| crystal | symmetry | method | result |
|---|---|---|---|
| PbCd2Sn2Te5 | Cm | r2SCAN meta-GGA | unit-cell volume (20 atoms) 621.8 Å³ |
| Li2FeOsO6 | R3 | r²SCAN+U | cell volume V (hexagonal axes, Z = 3) 291.6 Å³ |
| MgS2O7 | No. 44 | HSE06 hybrid DFT | volume of the conventional unit cell (20 atoms) 325.8 Å³; volume per atom 16.29 Å³ |
| lithium niobium nitride LiNbN2 | No. 166 | GGA-PBE | cell volume V (hexagonal axes) 125.8 Å³; number of formula units Z 3 |
| iron scandium ruthenium oxide FeScRuO5 | No. 2 | r²SCAN+U | conventional cell volume 179.2 Å³; number of formula units Z 2 |
| Mg2Sb2S4BrCl | Cm | MACE-MPA-0 (machine-learned potential) | unit-cell volume (20 atoms) 476.6 Å³ |
| barium tin sulfide BaSn2S2 | No. 164 | r²SCAN+rVV10 | unit cell volume (5 atoms) 171.8 Å³ |
| Fe8Sb3As | I4mm | GGA-PBEsol | unit cell volume 349.4 Å³; number of atoms in the cell 24 |
| MgCu2SnSSe3 | No. 8 | PET-OMat-S (machine-learned potential) | unit-cell volume 379.3 Å³; number of atoms in the cell 16 |
| IrCu2Al4 | Cmmm | r2SCAN meta-GGA | unit-cell volume (14 atoms) 200.5 Å³ |
| silver gold germanide Ag2Au5Ge2 | No. 2 | r2SCAN meta-GGA | cell volume (9 atoms) 164.2 Å³; volume per atom 18.24 Å³ |
| InGaPAs | No. 160 | SevenNet-l3i5+D3(BJ) (machine-learned potential) | cell volume V (hexagonal axes) 290.8 Å³; number of atoms in the cell 12; volume per atom 24.23 Å³ |
| V4CoAs | P4/mcc | GGA-PBE | unit-cell volume (12 atoms) 161.8 Å³ |
| Nb-Ru-Cu-Al compound NbRuCuAl | No. 216 | SevenNet-l3i5 (machine-learned potential) | volume of the unit cell 231.4 Å³; number of formula units Z 4; volume per atom 14.46 Å³ |
| Y-Fe-In compound Y6Fe2In | No. 71 | r2SCAN meta-GGA | unit cell volume 953.6 Å³; number of formula units Z 4; volume per atom 26.49 Å³ |
| Y-Ni-Cu compound YNi4Cu | No. 216 | DFT-LDA | unit cell volume 300.3 Å³; number of formula units Z 4 |
| Nd-Ir compound NdIr2 | No. 227 | B3LYP | unit-cell volume (Z = 8) 463.7 Å³; volume per atom 19.32 Å³ |
| titanium lead oxide Ti2PbO2 | No. 139 | GGA-PBEsol | volume of the conventional unit cell 143.4 Å³; number of formula units Z 2 |
| Ta8CN7 | No. 225 | r2SCAN meta-GGA | unit cell volume 685.4 Å³; number of formula units Z 4 |
| scandium carbide Sc3C2 | No. 164 | GGA-PBEsol | unit-cell volume 80.37 Å³; number of atoms in the cell 5; volume per atom 16.07 Å³ |
| Ca2BiSbO6 | No. 146 | r2SCAN meta-GGA | unit cell volume (hexagonal axes) 426.3 Å³; number of formula units Z 3 |
| technetium iron osmium germanide TcFeOsGe | No. 216 | r2SCAN meta-GGA | conventional cell volume 214.7 Å³; number of atoms in the cell 16 |
| WO2Se | No. 123 | GGA-PBE | cell volume 73.23 Å³; number of atoms in the cell 4 |
| In3NP2 | P3m1 | PET-MAD-S 1.6 (machine-learned potential) | unit cell volume 132.4 Å³; number of atoms in the cell 6 |